Calculated properties

With HSE06 + SOC, we obtain for tetragonal ZnIn2GeN4 (I-42m) an intrinsic a-axis conductivity per unit relaxation time (σa/τ) at T = 900 K of 0.00064 ×10¹⁸ per Ω m s and a conductivity-to-relaxation-time ratio (undoped, c direction, 900 K) of 0.00062 ×10¹⁸ per Ω m s.
With HSE06 + SOC, we obtain for tetragonal Al2CTe (I-42d) an intrinsic a-axis conductivity per unit relaxation time (σa/τ) at T = 900 K of 0.0032 ×10¹⁸ per Ω m s and a conductivity-to-relaxation-time ratio (undoped, c direction, 900 K) of 0.0020 ×10¹⁸ per Ω m s.
With r2SCAN + SOC, we obtain for monoclinic CdSnSbAs (Cc) (remark: The undoped crystal's own electrons and holes change the coefficient by 10 μV/K or more up to 10¹⁹ per cm³ at 300 K, up to 10¹⁹ at 600 K and up to 10²⁰ at 900 K, and the second set's often at heavier doping and lower temperature too. Those values, of which some even have their sign reversed, hang on the gap, and on giving electrons and holes the same relaxation time. r2SCAN usually makes a gap too narrow. HSE06 gives these bands a gap of 0.09 eV) an undoped σ/τ along the least conducting axis at room temperature of 0.27 ×10¹⁸ per Ω m s, an undoped σ/τ along the least conducting axis at 600 K of 0.90 ×10¹⁸ per Ω m s and an undoped σ/τ along the least conducting axis at 900 K of 1.7 ×10¹⁸ per Ω m s.
With r2SCAN + SOC, we obtain for trigonal AgScTe2 (P-3m1) (remark: The undoped crystal's own electrons and holes change the coefficient by 10 μV/K or more up to 10¹⁸ per cm³ at 300 K, up to 10¹⁹ at 600 K and up to 10²⁰ at 900 K, and the second set's often at heavier doping and lower temperature too. Those values hang on the gap, and on giving electrons and holes the same relaxation time. r2SCAN usually makes a gap too narrow. HSE06 gives these bands a gap of 0.52 eV) a σ/τ at zero doping and T = 300 K of 0.10 ×10¹⁸ per Ω m s, a σ/τ at zero doping and T = 600 K of 1.1 ×10¹⁸ per Ω m s and a σ/τ at zero doping and T = 900 K of 3.1 ×10¹⁸ per Ω m s.
With HSE06 + SOC, we obtain for CaAl2Si2 (P-3m1) an intrinsic a-axis conductivity per unit relaxation time (σa/τ) at room temperature of 19 ×10¹⁸ per Ω m s, an intrinsic a-axis conductivity per unit relaxation time (σa/τ) at T = 600 K of 26 ×10¹⁸ per Ω m s, an intrinsic a-axis conductivity per unit relaxation time (σa/τ) at T = 900 K of 35 ×10¹⁸ per Ω m s, a conductivity-to-relaxation-time ratio (undoped, c direction, 300 K) of 6.0 ×10¹⁸ per Ω m s, a conductivity-to-relaxation-time ratio (undoped, c direction, 600 K) of 9.3 ×10¹⁸ per Ω m s and a conductivity-to-relaxation-time ratio (undoped, c direction, 900 K) of 14 ×10¹⁸ per Ω m s.
With r2SCAN + SOC, we obtain for K4ZnP2 (R-3m) (remark: The undoped crystal's own electrons and holes change the coefficient by 10 μV/K or more up to 10¹⁸ per cm³ at 900 K, and the second set's often at heavier doping and lower temperature too. Those values hang on the gap, and on giving electrons and holes the same relaxation time. r2SCAN usually makes a gap too narrow. HSE06 gives these bands a gap of 1.69 eV) a σ/τ at zero doping and T = 900 K of 0.0033 ×10¹⁸ per Ω m s.
With r2SCAN + SOC, we obtain for chalcopyrite AgInS2 (I-42d) (remark: The undoped crystal's own electrons and holes change the coefficient by 10 μV/K or more up to 10¹⁸ per cm³ at 900 K, and the second set's often at heavier doping and lower temperature too. Those values hang on the gap, and on giving electrons and holes the same relaxation time. r2SCAN usually makes a gap too narrow. HSE06 gives these bands a gap of 1.48 eV) an intrinsic a-axis conductivity per unit relaxation time (σa/τ) at T = 600 K of 0.0016 ×10¹⁸ per Ω m s, an intrinsic a-axis conductivity per unit relaxation time (σa/τ) at T = 900 K of 0.044 ×10¹⁸ per Ω m s, a conductivity-to-relaxation-time ratio (undoped, c direction, 600 K) of 0.0017 ×10¹⁸ per Ω m s and a conductivity-to-relaxation-time ratio (undoped, c direction, 900 K) of 0.047 ×10¹⁸ per Ω m s.
With r2SCAN + SOC, we obtain for monoclinic RbAu(SeO4)2 (C2/m) (remark: The holes are so heavy that they may hop rather than move in bands, which the calculation assumes) a σ/τ at zero doping and T = 900 K of 0.00013 ×10¹⁸ per Ω m s.
With r2SCAN + SOC, we obtain for Cu3PO4 (I-42m) (remark: The undoped crystal's own electrons and holes change the coefficient by 10 μV/K or more up to 10²¹ per cm³ at 300 K, up to 10²¹ at 600 K and up to 10²¹ at 900 K, and the second set's often at heavier doping and lower temperature too. Those values, of which some even have their sign reversed, hang on the overlap, and on giving electrons and holes the same relaxation time. r2SCAN can close a real gap. HSE06 gives these bands a gap of 1.26 eV) a σ/τ at zero doping and T = 300 K of 14 ×10¹⁸ per Ω m s, a σ/τ at zero doping and T = 600 K of 19 ×10¹⁸ per Ω m s and a σ/τ at zero doping and T = 900 K of 25 ×10¹⁸ per Ω m s.
Calculations on monoclinic FeRuP4 (P2/m) with HSE06 + SOC yield a conductivity-to-relaxation-time ratio (undoped, most conductive direction, 600 K) of 0.00019 ×10¹⁸ per Ω m s, a conductivity-to-relaxation-time ratio (undoped, most conductive direction, 900 K) of 0.014 ×10¹⁸ per Ω m s, an electrical conductivity divided by relaxation time (undoped, second-best conducting axis, 600 K) of 0.00017 ×10¹⁸ per Ω m s, an electrical conductivity divided by relaxation time (undoped, second-best conducting axis, 900 K) of 0.012 ×10¹⁸ per Ω m s, an undoped σ/τ along the least conducting axis at 600 K of 0.00017 ×10¹⁸ per Ω m s and an undoped σ/τ along the least conducting axis at 900 K of 0.011 ×10¹⁸ per Ω m s.
With r2SCAN + SOC, we obtain for hexagonal CrN2 (P-6m2) (remark: The undoped crystal's own electrons and holes change the coefficient by 10 μV/K or more up to 10¹⁸ per cm³ at 600 K and up to 10¹⁹ at 900 K, and the second set's often at heavier doping and lower temperature too. Those values hang on the gap, and on giving electrons and holes the same relaxation time. r2SCAN usually makes a gap too narrow. HSE06 gives these bands a gap of 0.47 eV) an intrinsic a-axis conductivity per unit relaxation time (σa/τ) at room temperature of 4.8e-05 ×10¹⁸ per Ω m s, an intrinsic a-axis conductivity per unit relaxation time (σa/τ) at T = 600 K of 0.030 ×10¹⁸ per Ω m s, an intrinsic a-axis conductivity per unit relaxation time (σa/τ) at T = 900 K of 0.35 ×10¹⁸ per Ω m s, a conductivity-to-relaxation-time ratio (undoped, c direction, 300 K) of 5.5e-05 ×10¹⁸ per Ω m s, a conductivity-to-relaxation-time ratio (undoped, c direction, 600 K) of 0.035 ×10¹⁸ per Ω m s and a conductivity-to-relaxation-time ratio (undoped, c direction, 900 K) of 0.43 ×10¹⁸ per Ω m s.
Calculations on monoclinic BiAs3S6 (P21/m) with r2SCAN + SOC (remark: The undoped crystal's own electrons and holes change the coefficient by 10 μV/K or more up to 10¹⁹ per cm³ at 900 K, and the second set's often at heavier doping and lower temperature too. Those values hang on the gap, and on giving electrons and holes the same relaxation time. r2SCAN usually makes a gap too narrow. HSE06 gives these bands a gap of 1.26 eV) yield a conductivity-to-relaxation-time ratio (undoped, most conductive direction, 600 K) of 0.0036 ×10¹⁸ per Ω m s, a conductivity-to-relaxation-time ratio (undoped, most conductive direction, 900 K) of 0.10 ×10¹⁸ per Ω m s, an electrical conductivity divided by relaxation time (undoped, second-best conducting axis, 600 K) of 0.0011 ×10¹⁸ per Ω m s, an electrical conductivity divided by relaxation time (undoped, second-best conducting axis, 900 K) of 0.026 ×10¹⁸ per Ω m s, an undoped σ/τ along the least conducting axis at 600 K of 0.00044 ×10¹⁸ per Ω m s and an undoped σ/τ along the least conducting axis at 900 K of 0.012 ×10¹⁸ per Ω m s.
With r2SCAN + SOC, we obtain for AgBO2 (Cc) a σ/τ at zero doping and T = 900 K of 0.00020 ×10¹⁸ per Ω m s.
With r2SCAN + SOC, we obtain for tetragonal ordered In0.5Al0.5Te (I4/mcm) (remark: The undoped crystal's own electrons and holes change the coefficient by 10 μV/K or more up to 10¹⁹ per cm³ at 300 K, up to 10¹⁹ at 600 K and up to 10²⁰ at 900 K, and the second set's often at heavier doping and lower temperature too. Those values hang on the gap, and on giving electrons and holes the same relaxation time. r2SCAN usually makes a gap too narrow. HSE06 gives these bands a gap of 0.18 eV) an intrinsic a-axis conductivity per unit relaxation time (σa/τ) at room temperature of 0.55 ×10¹⁸ per Ω m s, an intrinsic a-axis conductivity per unit relaxation time (σa/τ) at T = 600 K of 2.4 ×10¹⁸ per Ω m s, an intrinsic a-axis conductivity per unit relaxation time (σa/τ) at T = 900 K of 5.0 ×10¹⁸ per Ω m s, a conductivity-to-relaxation-time ratio (undoped, c direction, 300 K) of 0.23 ×10¹⁸ per Ω m s, a conductivity-to-relaxation-time ratio (undoped, c direction, 600 K) of 1.3 ×10¹⁸ per Ω m s and a conductivity-to-relaxation-time ratio (undoped, c direction, 900 K) of 3.3 ×10¹⁸ per Ω m s.
With HSE06 + SOC, we obtain for monoclinic ZrTi2Ni2Pd2As4 (Pm) a conductivity-to-relaxation-time ratio (undoped, most conductive direction, 300 K) of 26 ×10¹⁸ per Ω m s, a conductivity-to-relaxation-time ratio (undoped, most conductive direction, 600 K) of 30 ×10¹⁸ per Ω m s, a conductivity-to-relaxation-time ratio (undoped, most conductive direction, 900 K) of 37 ×10¹⁸ per Ω m s, an electrical conductivity divided by relaxation time (undoped, second-best conducting axis, 300 K) of 16 ×10¹⁸ per Ω m s, an electrical conductivity divided by relaxation time (undoped, second-best conducting axis, 600 K) of 19 ×10¹⁸ per Ω m s and an electrical conductivity divided by relaxation time (undoped, second-best conducting axis, 900 K) of 23 ×10¹⁸ per Ω m s.
Calculations on orthorhombic PrCoAl4 (Pmma) with r2SCAN + SOC (remark: The undoped crystal's own electrons and holes change the coefficient by 10 μV/K or more up to 10²¹ per cm³ at 300 K, up to 10²¹ at 600 K and up to 10²¹ at 900 K, and the second set's often at heavier doping and lower temperature too. Those values, of which some even have their sign reversed, hang on the overlap, and on giving electrons and holes the same relaxation time. In the DFT code and without spin-orbit coupling, HSE06 gives these bands no gap) yield a conductivity-to-relaxation-time ratio (undoped, c direction, 300 K) of 84 ×10¹⁸ per Ω m s, a conductivity-to-relaxation-time ratio (undoped, c direction, 600 K) of 84 ×10¹⁸ per Ω m s and a conductivity-to-relaxation-time ratio (undoped, c direction, 900 K) of 86 ×10¹⁸ per Ω m s.
Calculations on orthorhombic AlPSe2S2 (P222) with r2SCAN + SOC yield an intrinsic a-axis conductivity per unit relaxation time (σa/τ) at T = 900 K of 9.4e-05 ×10¹⁸ per Ω m s, a ratio of b-axis electrical conductivity to relaxation time at 900 K without doping of 6.3e-05 ×10¹⁸ per Ω m s and a conductivity-to-relaxation-time ratio (undoped, c direction, 900 K) of 1.1e-05 ×10¹⁸ per Ω m s.
With HSE06 + SOC, we obtain for monoclinic Ba2Cu2S3 (C2/m) a σ/τ at zero doping and T = 900 K of 0.00097 ×10¹⁸ per Ω m s.
Calculations on trigonal ordered W0.75Mo0.25Te1.5Se0.5 (P3m1) with r2SCAN + SOC (remark: The undoped crystal's own electrons and holes change the coefficient by 10 μV/K or more up to 10¹⁹ per cm³ at 300 K, up to 10¹⁹ at 600 K and up to 10²⁰ at 900 K, and the second set's often at heavier doping and lower temperature too. Those values, of which some even have their sign reversed, hang on the gap, and on giving electrons and holes the same relaxation time. r2SCAN usually makes a gap too narrow. HSE06 gives these bands a gap of 0.30 eV) yield an intrinsic a-axis conductivity per unit relaxation time (σa/τ) at room temperature of 0.17 ×10¹⁸ per Ω m s, an intrinsic a-axis conductivity per unit relaxation time (σa/τ) at T = 600 K of 1.5 ×10¹⁸ per Ω m s and an intrinsic a-axis conductivity per unit relaxation time (σa/τ) at T = 900 K of 3.4 ×10¹⁸ per Ω m s.
Calculations on hexagonal CaAs (P-62m) with r2SCAN + SOC (remark: The undoped crystal's own electrons and holes change the coefficient by 10 μV/K or more up to 10¹⁹ per cm³ at 300 K, up to 10²⁰ at 600 K and up to 10²⁰ at 900 K, and the second set's often at heavier doping and lower temperature too. Those values, of which some even have their sign reversed, hang on the gap, and on giving electrons and holes the same relaxation time. r2SCAN can close a real gap. HSE06 gives these bands a gap of 0.27 eV) yield an intrinsic a-axis conductivity per unit relaxation time (σa/τ) at room temperature of 0.50 ×10¹⁸ per Ω m s, an intrinsic a-axis conductivity per unit relaxation time (σa/τ) at T = 600 K of 1.4 ×10¹⁸ per Ω m s, an intrinsic a-axis conductivity per unit relaxation time (σa/τ) at T = 900 K of 2.7 ×10¹⁸ per Ω m s, a conductivity-to-relaxation-time ratio (undoped, c direction, 300 K) of 4.1 ×10¹⁸ per Ω m s, a conductivity-to-relaxation-time ratio (undoped, c direction, 600 K) of 13 ×10¹⁸ per Ω m s and a conductivity-to-relaxation-time ratio (undoped, c direction, 900 K) of 26 ×10¹⁸ per Ω m s.
Calculations on CdGaAsS (R3m) with HSE06 + SOC yield an intrinsic a-axis conductivity per unit relaxation time (σa/τ) at T = 900 K of 0.0012 ×10¹⁸ per Ω m s and a conductivity-to-relaxation-time ratio (undoped, c direction, 900 K) of 0.00073 ×10¹⁸ per Ω m s.
With HSE06 + SOC, we obtain for HgAsP (P3m1) a σ/τ at zero doping and T = 300 K of 6.1e-05 ×10¹⁸ per Ω m s, a σ/τ at zero doping and T = 600 K of 0.054 ×10¹⁸ per Ω m s and a σ/τ at zero doping and T = 900 K of 0.66 ×10¹⁸ per Ω m s.
Calculations on trigonal Rb3Sb2Br9 (P-3m1) with r2SCAN + SOC yield a σ/τ at zero doping and T = 900 K of 8.3e-05 ×10¹⁸ per Ω m s.
With r2SCAN + SOC, we obtain for monoclinic AgHg2InSe4 (Cm) (remark: The undoped crystal's own electrons and holes change the coefficient by 10 μV/K or more up to 10¹⁹ per cm³ at 300 K, up to 10²⁰ at 600 K and up to 10²⁰ at 900 K, and the second set's often at heavier doping and lower temperature too. Those values, of which some even have their sign reversed, hang on the gap, and on giving electrons and holes the same relaxation time. r2SCAN usually makes a gap too narrow. HSE06 gives these bands a gap of 0.23 eV) a σ/τ at zero doping and T = 300 K of 1.1 ×10¹⁸ per Ω m s, a σ/τ at zero doping and T = 600 K of 2.7 ×10¹⁸ per Ω m s and a σ/τ at zero doping and T = 900 K of 4.5 ×10¹⁸ per Ω m s.